DFT results

Mg vacancy in Sr2MgSb2 [Cmc21] (in the growth that favours it most) was studied in r2SCAN+rVV10 with HSE06 band edges, where its defect formation energy of the +3 charge state for E_F at the valence band edge equals 2.10 eV, its defect formation energy of the +2 charge state for E_F at the valence band edge equals 2.15 eV, its defect formation energy of the +1 charge state for E_F at the valence band edge equals 2.10 eV, its defect formation energy of the 0 charge state for E_F at the valence band edge equals 2.12 eV, its defect formation energy of the -1 charge state for E_F at the valence band edge equals 2.19 eV and its defect formation energy of the -2 charge state for E_F at the valence band edge equals 2.49 eV.
triclinic CaCs₃Eu₄Mo₈O₃₂ [P1] was studied in DFT-r2SCAN, where its shear modulus equals 19 GPa and its E equals 49 GPa.
Within r2SCAN+rVV10 with HSE06 band edges, C on Bi's site in Ba2MgBi2 [Cmc21] (site 4a at 0 0.17 0.73, in the growth that favours it most) is found to have a defect formation energy E^f for a mid-gap Fermi level of 2.98 eV.
A hydrogen interstitial complexed with a fluorine interstitial in monoclinic O₂Zr [P2₁/c] was studied in DFT-r2SCAN (remark: F_i–H_i can rearrange into a lower defect), where its (+/0) charge transition level above the VBM equals 0.36 eV and its (0/2-) charge transition level above the VBM equals 3.55 eV.
Within SevenNet-0 (machine-learned potential), tetragonal Mg-Sc-Cu compound Mg₂Sc₂Cu [I4/mmm] (uniaxially strained by -0.5% along [100]) is found to have a lowest ω_opt(Γ) (< 0 if imaginary) of 94.60 cm^-1.
Phosphorus incorporated on the silicon sublattice complexed with phosphorus incorporated on the silicon sublattice in zinc blende GeSi (alloy with ordered site occupancy) was studied in DFT-r2SCAN (remark: P_Si–P_Si(+2) can rearrange into a lower defect; P_Si–P_Si can rearrange into a lower defect), where its lowest energy found at a separation of 5.55 Å relative to the nearest-neighbor pair (charge state +2) equals -0.08 eV.
Within DFT-HSE06, rhombohedral nickel gallium tin oxide NiGa₂SnO₆ [R3] is found to have a highest Ni on-site moment magnitude within atom-centered spheres of 1.72 μB.
Within r2SCAN+rVV10, rhombohedral calcium iridium silicide Ca₂IrSi [R3m] is found to have a density ρ of 4.54 g cm⁻³, an E_compound − E_competing phases of 61 meV per atom, an energy of cohesion of 4.85 eV per atom and a total DOS at the Fermi energy of 0.75 per eV per atom.